MoNi$_3$ in P6$_3$/mmc, rhenium-on-molybdenum substitution, 1 in 6 by MACE-MPA-0 (machine-learned potential) => substitution energy 0.41 eV
RuCo$_2$Ni$_2$Al$_5$ in Cm, rhodium-on-cobalt substitution (14-fold site), 1 in 6 by DFT (r2SCAN) (remark: doubtful: it includes the strain energy of another functional's geometry) => substitution energy -1.18 eV
Rh$_2$CuAl in P4/mmm, mercury-on-aluminum substitution, 1 in 8 by AM05 (remark: doubtful: it includes the strain energy of another functional's geometry) => substitution energy 3.24 eV
TiPd$_5$Sb in P4/mmm, cadmium-on-antimony substitution, 1 in 4 by DFT (PBEsol) => substitution energy 0.05 eV
MgPd$_{14}$Sb in P4/mmm, platinum-on-palladium substitution (site 1 of 5), 1 in 28 by r2SCAN+SOC => substitution energy -0.10 eV
Cu$_2$CdSnSSe$_3$ in Cm, tellurium-on-selenium substitution (site 2 of 2), 1 in 12 by hybrid DFT (HSE06) => substitution energy 0.47 eV
ilmenite zinc tin trioxide, sodium-on-zinc substitution, 1 in 8 by hybrid DFT (HSE06) (remark: doubtful: it includes the strain energy of another functional's geometry) => substitution energy 2.56 eV
MgCu$_2$SiS$_4$ in Pmn2$_1$, antimony-on-magnesium substitution, 1 in 4 by DFT (PBEsol) => substitution energy 3.99 eV
SrYIr$_4$ in F$\bar{4}$3m, sodium-on-strontium substitution, 1 in 4 by DFT (PBEsol) => substitution energy 0.95 eV
GeSi$_3$C$_3$Sn in P1, arsenic-on-carbon substitution (site 6 of 6), 1 in 12 by hybrid DFT (HSE06) => substitution energy 0.59 eV
SrLaNiO4 in Cmcm, Zr substituting for La, 1 in 4 by r2SCAN+rVV10 (remark: doubtful: it includes the strain energy of another functional's geometry) => substitution energy -0.70 eV
Pb$_7$STe$_6$ in P$\bar{1}$, indium-on-lead substitution (site 4 of 4), 1 in 14 by r2SCAN+SOC (remark: doubtful: it includes the strain energy of another functional's geometry) => substitution energy 0.28 eV